Computed values

CdSiP2 chalcopyrite, P(i)
functional: r2SCAN with HSE06 band edges
(2+/+) thermodynamic transition level above the valence band edge: 0.28 eV
(2+/+) thermodynamic transition level below the conduction band edge: 1.74 eV
(+/0) thermodynamic transition level above the valence band edge: 0.84 eV
(+/0) thermodynamic transition level below the conduction band edge: 1.17 eV
(0/-) thermodynamic transition level above the valence band edge: 1.44 eV
(0/-) thermodynamic transition level below the conduction band edge: 0.57 eV

trigonal Ag1 S2 Sc1 (space group No. 164), V(S)
functional: r2SCAN with HSE06 band edges
remark: further charges may be stable
(2+/0) thermodynamic transition level above the valence band edge: 0.89 eV
(2+/0) thermodynamic transition level below the conduction band edge: 1.04 eV

orthorhombic perovskite CaZrS3, Al(Zr)
functional: r2SCAN with HSE06 band edges
(3+/-) thermodynamic transition level above the valence band edge: 0.60 eV
(3+/-) thermodynamic transition level below the conduction band edge: 1.42 eV

tetragonal Ag2 Si1 Te4 Zn1 (space group No. 82), Si(Zn)
functional: HSE06
(2+/0) thermodynamic transition level above the valence band edge: 0.61 eV
(2+/0) thermodynamic transition level below the conduction band edge: 0.95 eV

cubic H6 Na2 Pt1 (space group No. 225), Pt(i)
functional: r2SCAN with HSE06 band edges
(3+/2+) thermodynamic transition level above the valence band edge: 0.67 eV
(3+/2+) thermodynamic transition level below the conduction band edge: 3.94 eV
(2+/+) thermodynamic transition level above the valence band edge: 1.98 eV
(2+/+) thermodynamic transition level below the conduction band edge: 2.63 eV
(+/0) thermodynamic transition level above the valence band edge: 2.64 eV
(+/0) thermodynamic transition level below the conduction band edge: 1.97 eV

cubic C (space group No. 227), S(C)-B(C) complex
functional: r²SCAN
(+/0) thermodynamic transition level above the valence band edge: 3.17 eV
(0/-) thermodynamic transition level above the valence band edge: 4.26 eV

YBS3O12 (space group C2/c), B vacancy
functional: r2SCAN with HSE06 band edges
remark: further charges may be stable
(2+/+) thermodynamic transition level above the valence band edge: 0.92 eV
(2+/+) thermodynamic transition level below the conduction band edge: 6.64 eV
(+/-) thermodynamic transition level above the valence band edge: 1.71 eV
(+/-) thermodynamic transition level below the conduction band edge: 5.85 eV
(2-/3-) thermodynamic transition level above the valence band edge: 4.16 eV
(2-/3-) thermodynamic transition level below the conduction band edge: 3.40 eV

monoclinic Sb2 Te3 (space group No. 12), Sb(i)
functional: r2SCAN+rVV10 with HSE06 band edges
remark: further charges may be stable; From another starting structure this defect rearranged the whole cell, so a lower form exists, its energies are upper limits, and its levels may be wrong
(3+/+) thermodynamic transition level above the valence band edge: 0.23 eV
(3+/+) thermodynamic transition level below the conduction band edge: 0.29 eV

cubic ordered Mg0.25Hg0.75S (space group No. 215), Hg(S)
functional: DD-RSH-CAM
(2+/+) thermodynamic transition level above the valence band edge: 1.68 eV
(2+/+) thermodynamic transition level below the conduction band edge: 0.02 eV
(+/0) thermodynamic transition level above the valence band edge: 1.71 eV
(+/0) thermodynamic transition level below the conduction band edge: 0.00 eV

monoclinic Bi1 In1 S3 (space group No. 11), Sn(In)
functional: HSE06
(+/-) thermodynamic transition level above the valence band edge: 1.50 eV
(+/-) thermodynamic transition level below the conduction band edge: 0.47 eV

rhombohedral Ga4 Hg1 P4 Se1 (space group No. 160), C(P), site at 0 0 0.84, multiplicity 3, Wyckoff letter a
functional: DD-RSH-CAM
(0/-) thermodynamic transition level above the valence band edge: 0.05 eV
(0/-) thermodynamic transition level below the conduction band edge: 1.70 eV

monoclinic Bi1 Ca2 Ga1 O6 (space group No. 14), W(Bi)
functional: HSE06
remark: further charges may be stable
(+/0) thermodynamic transition level above the valence band edge: 2.72 eV
(+/0) thermodynamic transition level below the conduction band edge: 0.02 eV

tetragonal O8 Sr1 Te3 (space group No. 84), V(O), 8k site at (0.19, 0.59, 0.19)
functional: HSE06
(2+/0) thermodynamic transition level above the valence band edge: 1.48 eV
(2+/0) thermodynamic transition level below the conduction band edge: 2.24 eV

BaAg2GeSe4 (space group I222), K on Ba's site
functional: r2SCAN+rVV10 with HSE06 band edges
remark: Its formation energy is below zero at every Fermi level, so either the crystal takes up this defect in bulk, or a competing phase that would limit it isn't listed
(0/-) thermodynamic transition level above the valence band edge: 0.04 eV
(0/-) thermodynamic transition level below the conduction band edge: 0.89 eV

huntite-type HoAl3(BO3)4, V(Ho)
functional: DD-RSH-CAM
remark: 4f levels left out
(2-/3-) thermodynamic transition level above the valence band edge: 3.50 eV
(2-/3-) thermodynamic transition level below the conduction band edge: 6.23 eV

monoclinic ZrO2 (space group No. 14), V(O)-Ga(Zr) complex
functional: HSE06
(2+/+) thermodynamic transition level above the valence band edge: 0.48 eV
(2+/+) thermodynamic transition level below the conduction band edge: 4.73 eV
(+/-) thermodynamic transition level above the valence band edge: 3.74 eV
(+/-) thermodynamic transition level below the conduction band edge: 1.47 eV
(-/2-) thermodynamic transition level above the valence band edge: 5.05 eV
(-/2-) thermodynamic transition level below the conduction band edge: 0.16 eV

cubic Mg6 O8 Zr1 (space group No. 225), H(i)
functional: r2SCAN with HSE06 band edges
remark: The perfect crystal gains by a distortion that a defect or a carrier set off in another calculation, so it is probably unstable at 0 K, and these numbers are for the undistorted form
(+/0) thermodynamic transition level above the valence band edge: 4.79 eV
(+/0) thermodynamic transition level below the conduction band edge: 1.43 eV

orthorhombic Bi2Se3 (space group No. 62), O(Se), 4c site (0.22, 0.25, 0.3)
functional: r2SCAN+rVV10 with HSE06 band edges
(2+/0) thermodynamic transition level above the valence band edge: 0.54 eV
(2+/0) thermodynamic transition level below the conduction band edge: 0.99 eV

InGaZnO4 glass, Al(Ga), mean across sites
functional: HSE06
remark: this method failed its lab check; a learned potential made the glass
(+/0) thermodynamic transition level above the valence band edge: 0.38 eV
(+/0) thermodynamic transition level below the conduction band edge: 2.31 eV

tetragonal Mg1 N2 Sn1 (space group No. 122), Al(Mg)
functional: HSE06
(+/0) thermodynamic transition level above the valence band edge: 2.15 eV
(+/0) thermodynamic transition level below the conduction band edge: 0.03 eV

CuAu-ordered InAlAs2 (space group P-4m2), As on In's site
functional: DD-RSH-CAM
remark: further charges may be stable
(2+/+) thermodynamic transition level above the valence band edge: 0.50 eV
(2+/+) thermodynamic transition level below the conduction band edge: 1.17 eV
(+/0) thermodynamic transition level above the valence band edge: 0.89 eV
(+/0) thermodynamic transition level below the conduction band edge: 0.78 eV

tetragonal Ba1 La2 O7 Sc2 (space group No. 136), K(Ba)
functional: HSE06
remark: further charges may be stable
(+/0) thermodynamic transition level above the valence band edge: 0.44 eV
(+/0) thermodynamic transition level below the conduction band edge: 4.89 eV
(0/-) thermodynamic transition level above the valence band edge: 0.46 eV
(0/-) thermodynamic transition level below the conduction band edge: 4.87 eV

corundum-type Mg4Nb2O9, Nb(Mg), crystallographic site 4d, x/a = 1/3, y/b = 2/3, z/c = 0.31
functional: DD-RSH-CAM
(3+/2+) thermodynamic transition level above the valence band edge: 4.11 eV
(3+/2+) thermodynamic transition level below the conduction band edge: 2.72 eV
(2+/+) thermodynamic transition level above the valence band edge: 4.62 eV
(2+/+) thermodynamic transition level below the conduction band edge: 2.21 eV
(+/0) thermodynamic transition level above the valence band edge: 5.23 eV
(+/0) thermodynamic transition level below the conduction band edge: 1.60 eV

TeO2 glass, vanadium atom occupying a tellurium site, mean across sites
functional: r²SCAN
remark: the same calculation in HSE06 failed its lab check; a learned potential made the glass
(+/0) thermodynamic transition level above the valence band edge: 1.70 eV
(0/-) thermodynamic transition level above the valence band edge: 2.00 eV
(-/2-) thermodynamic transition level above the valence band edge: 2.40 eV
(0/2-) thermodynamic transition level above the valence band edge: 2.20 eV

trigonal B1 Ba1 O5 P1 (space group No. 154), F(O), 6c site (0.14, 0.57, 0.7)
functional: r2SCAN with HSE06 band edges
remark: further charges may be stable
(+/-) thermodynamic transition level above the valence band edge: 4.29 eV
(+/-) thermodynamic transition level below the conduction band edge: 3.25 eV

orthorhombic Cs1 Te3 Tm1 Zn1 (space group No. 63), Cs(Tm)
functional: r2SCAN+rVV10 with HSE06 band edges
remark: further charges may be stable; 4f levels left out
(-/2-) thermodynamic transition level above the valence band edge: 0.77 eV
(-/2-) thermodynamic transition level below the conduction band edge: 1.31 eV

monoclinic Hf3 N2 O3 (space group No. 8), V(Hf), site at 0.06 0 0.69, multiplicity 2, Wyckoff letter a
functional: r2SCAN with HSE06 band edges
(2+/+) thermodynamic transition level above the valence band edge: 1.16 eV
(2+/+) thermodynamic transition level below the conduction band edge: 3.38 eV
(3-/4-) thermodynamic transition level above the valence band edge: 1.92 eV
(3-/4-) thermodynamic transition level below the conduction band edge: 2.62 eV

Zn5Te4S (space group Imm2), interstitial Te
functional: r2SCAN+rVV10 with HSE06 band edges
(+/0) thermodynamic transition level above the valence band edge: 0.06 eV
(+/0) thermodynamic transition level below the conduction band edge: 1.90 eV

orthorhombic ordered In0.5Al0.5N (space group No. 26), O(N), 2b site (0.5, 0.37, 0.15)
functional: HSE06
(+/0) thermodynamic transition level above the valence band edge: 2.48 eV
(+/0) thermodynamic transition level below the conduction band edge: 0.03 eV

La3AgSiS7 (space group P63), Si vacancy
functional: HSE06
(2-/4-) thermodynamic transition level above the valence band edge: 2.14 eV
(2-/4-) thermodynamic transition level below the conduction band edge: 0.66 eV

hexagonal Ag5 K1 S3 (space group No. 190), Cd(Ag), Wyck. 6h, x/a = 0.36, y/b = 0.36, z/c = 0.25
functional: HSE06
(+/0) thermodynamic transition level above the valence band edge: 1.18 eV
(+/0) thermodynamic transition level below the conduction band edge: 0.03 eV

WO3 (space group P21/c), interstitial Fe
functional: r2SCAN with HSE06 band edges
remark: further charges may be stable
(4+/3+) thermodynamic transition level above the valence band edge: 0.88 eV
(4+/3+) thermodynamic transition level below the conduction band edge: 2.20 eV
(3+/2+) thermodynamic transition level above the valence band edge: 2.52 eV
(3+/2+) thermodynamic transition level below the conduction band edge: 0.57 eV
(2+/+) thermodynamic transition level above the valence band edge: 2.77 eV
(2+/+) thermodynamic transition level below the conduction band edge: 0.32 eV